First-principles data

| compound | case | method | remark | thermoelectric power at 300 K and a carrier density of 1e+18 cm⁻³ [μV K⁻¹] | thermoelectric power at 300 K and a carrier density of 1e+19 cm⁻³ [μV K⁻¹] | thermoelectric power at 300 K and a carrier density of 1e+20 cm⁻³ [μV K⁻¹] | thermoelectric power at 300 K and a carrier density of 1e+21 cm⁻³ [μV K⁻¹] |
|---|---|---|---|---|---|---|---|
| monoclinic VLiO₃ | holes | r2SCAN with spin–orbit coupling | The holes are so heavy that they may hop rather than move in bands, which the calculation assumes | 767 | 569 | 371 | 177 |